Computed values

compound & space group & system & theory & remark & result \\
\hline
Cs2AgTaS4 & Fddd & - & r2SCAN+rVV10 & - & electron density-of-states effective mass 3.2 m₀; N_c at 300 K 1.4e+20 per cm³; energy difference between the first and second conduction bands 0.00 eV; hole eff. mass 2.1 m₀; valence band DOS mass 5.2 m₀; effective density of states in the valence band at 300 K 3e+20 per cm³ \\
Mg3(AsO4)2 (magnesium arsenate) & I-4 & - & r²SCAN & - & distance to the convex hull 0.0 meV/atom; cohesive energy 4.82 eV per atom; density 4.01 g/cm3 \\
ordered Mg0.5Zn0.5Se & I-42d & native selenium interstitial (Se(i)), in the growth limit that most favours this defect & r2SCAN+rVV10 with HSE06 band edges & - & E_form at the VBM (q = +2) 1.04 eV; E_form at the VBM (q = +1) 1.32 eV; E_form at the VBM (q = 0) 1.65 eV; E_form at the VBM (q = -1) 4.60 eV; E_form at the VBM (q = -2) 7.86 eV \\
C12H18Br4 & Cc & - & r2SCAN+rVV10 & - & distance to the convex hull 88 meV/atom; cohesive energy 4.24 eV per atom; density 2.19 g/cm3 \\
CuScSnSe3 & P21/m & - & r²SCAN & - & modulus of rigidity 23.3 GPa; modulus of elasticity 59.1 GPa; Poisson coefficient 0.27; density 5.68 g/cm3; inverse volume compressibility 42.4 GPa; universal anisotropy index (5G_V/G_R + K_V/K_R − 6) 1.0 \\
Sr2ZnP2 & Cmc21 & - & r2SCAN and r2SCAN+rVV10 & signs depend on the cell's orientation & electronic contribution to the electro-optic coefficient r13 0.03 pm/V; electronic contribution to the electro-optic coefficient r23 -0.42 pm/V; electronic contribution to the electro-optic coefficient r42 -0.40 pm/V; electronic contribution to the electro-optic coefficient r33 0.59 pm/V; electronic contribution to the electro-optic coefficient r51 0.03 pm/V \\
P63mc GaN(10-10) deposited on P42/mnm MgSb2O6(001) & - & - & r2SCAN+rVV10 with HSE06 band edges & - & barrier height for holes going from GaN to MgSb2O6 1.03 eV; barrier height for electrons going from MgSb2O6 to GaN 0.960 eV \\
KNp2S4 & P2/m & - & r2SCAN+rVV10 & - & occupied S 3p band centre relative to E_F -3.10 eV \\